When orthorhombic FeTeO4 (space group Cmmm) is calculated with r2SCAN (remark: not the ground state), the total magnetic moment is 4.30 μB per formula unit.

When AlMnCu2 Heusler alloy (space group Fm-3m) is calculated with PBE, the total magnetic moment is 3.50 μB per formula unit.

We ran r²SCAN+U+rVV10 on rhombohedral MnCa3Br8 (space group R-3m) and found that its total magnetic moment is 0.00 μB per formula unit.

When Sc9InAl2 (space group P4/mmm) is calculated with r2SCAN, the total magnetic moment is 5.4 μB per formula unit.

We ran r²SCAN+U on orthorhombic MoK2F5 (space group Pnma) and found that its total magnetic moment is 0.00 μB per formula unit.

When trigonal SnAl2ZnO6 (space group P-3m1) is calculated with r²SCAN+rVV10, the total magnetic moment is 0.00 μB per formula unit.

We ran PBEsol on stannite-type SnMnCu2Se4 (remark: other calculations of this phase find no net moment) and found that its total magnetic moment is 4.72 μB per formula unit.

We ran r²SCAN+rVV10 on trigonal Al2W3P2O8S6 (space group P321) and found that its total magnetic moment is 0.00 μB per formula unit.

We ran r2SCAN on hexagonal GaAuO2 (space group P63/mmc) and found that its total magnetic moment is 0.00 μB per formula unit.

We ran r²SCAN+rVV10 on orthorhombic AlCa3P3 (space group Pnma) and found that its total magnetic moment is 0.00 μB per formula unit.

When cubic Fe2CuO4 (space group Fd-3m) is calculated with PBEsol, the total magnetic moment is 3.00 μB per formula unit.

When Y3AsO6 (space group R-3) is calculated with r2SCAN, the total magnetic moment is 0.00 μB per formula unit.

When cubic AlZnLi2 (space group Fm-3m) is calculated with r2SCAN, the total magnetic moment is 0.00 μB per formula unit.

When LiCu(BF4)F2 (space group Ama2) is calculated with r2SCAN (remark: the magnetic order is undecided), the total magnetic moment is 1.00 μB per formula unit.

When monoclinic Sc14K4S21 (space group Cm) is calculated with r2SCAN, the total magnetic moment is 0.00 μB per formula unit.

When tetragonal Al4NiCoLi (space group P4/mmm) is calculated with r2SCAN, the total magnetic moment is 0.00 μB per formula unit.

When Na3TaS4 (space group P-421c) is calculated with r²SCANh, the total magnetic moment is 0.00 μB per formula unit.

When SmNbO4 (space group C2/c) is calculated with r2SCAN (remark: 4f moments left out), the total magnetic moment is 0.00 μB per formula unit.

We ran optB88-vdW on cubic Mn4NbTi (space group F-43m) (remark: another spin order may be lower) and found that its total magnetic moment is 2.71 μB per formula unit.

We ran r²SCAN+rVV10 on orthorhombic HfGeAs2 (space group Pmmn) and found that its total magnetic moment is 0.00 μB per formula unit.

When hexagonal Mo31HfS64 (space group P-6m2) is calculated with r²SCAN+rVV10, the total magnetic moment is 0.00 μB per formula unit.

When Fe2VSe3 (space group P21/m) is calculated with r2SCAN, the total magnetic moment is 0.00 μB per formula unit.

We ran r2SCAN on orthorhombic CoCsS2 (space group Cmce) and found that its total magnetic moment is 0.00 μB per formula unit.

When rhombohedral Al3Li (space group R-3m) is calculated with r2SCAN, the total magnetic moment is 0.00 μB per formula unit.